First-principles data

At the r²SCAN+U level, monoclinic F3SV (P21/c) (at 300 K) shows a frequency below which phonons contribute 50% of κL in 100 nm grains of 52 cm^-1 and a frequency below which phonons contribute 90% of κL in 100 nm grains of 190 cm^-1. At the r²SCAN + SOC level, electrons as charge carriers in cubic F6KRb2Rh (Fm-3m) shows a thermoelectric power (TEP) at 600 K with doping of 1e+18 per cubic centimetre of -798 μV K⁻¹, a thermoelectric power (TEP) at 600 K with doping of 1e+19 per cubic centimetre of -600 μV K⁻¹, a thermoelectric power (TEP) at 600 K with doping of 1e+20 per cubic centimetre of -402 μV K⁻¹ and a thermoelectric power (TEP) at 600 K with doping of 1e+21 per cubic centimetre of -204 μV K⁻¹. According to GGA-PBEsol, tetragonal At6Cs2Te (I4/mmm) has a theoretical energy gap of 0.4 eV. According to MACE-MPA-0 (machine-learned potential), TiCu5 (F-43m) has a ΔEf of 0.0 eV/atom. At the HSE06 + SOC level, monoclinic Ag5Ba2LaSe6 (C2/m) shows a Seebeck coefficient along the maximum-conductivity direction at zero doping and T = 900 K of -406 μV K⁻¹, an intrinsic Seebeck coefficient along the second most conductive axis at 900 K of -714 μV K⁻¹ and an undoped Seebeck coefficient along the third-best conducting direction at 900 K of 599 μV K⁻¹. According to r²SCAN with HSE06 band edges, interstitial H in Bi10O12(SeO4)3 (C2) (in equilibrium with the phases into which the crystal would decompose) has an energy of formation for net charge +1 with the electron chemical potential at the VBM of -1.27 eV and an energy of formation for net charge -1 with the electron chemical potential at the VBM of 2.40 eV. According to r²SCAN, SrRhAl2 (Cmcm) has a Vzz at the Al nucleus of 3.52 ×10²¹ V/m², a ηQ(Al) of 0.01, a size of the Al NMR quadrupolar coupling CQ of 12.5 MHz and a maximum aluminum nuclear quadrupole resonance (NQR) frequency of 3.74 MHz. According to r²SCAN, orthorhombic Fe3MoV4 (Pmmm) has an occupation n_3d per V atom of 3.9, a mean energy of the filled vanadium 3d states measured from the Fermi level of -2.16 eV, an occupation n_4d per Mo atom of 5.5, a mean energy of the filled molybdenum 4d states measured from the Fermi level of -2.55 eV, an occupation n_3d per Fe atom of 6.7 and a mean energy of the filled iron 3d states measured from the Fermi level of -2.98 eV.